DFT results

PBEsol+DMFT predicts that Mg₃RuNi₂In₃ (space group P6̄2m, hexagonal) has an electronic heat capacity coefficient γ of 14.175 mJ/(mol K²). PBEsol+DMFT gives RuFe2ZnC (space group P4/mmm) (+3.6% uniaxial strain along [001], other dimensions held) an electronic heat capacity coefficient γ of 96.30 mJ/(mol K²).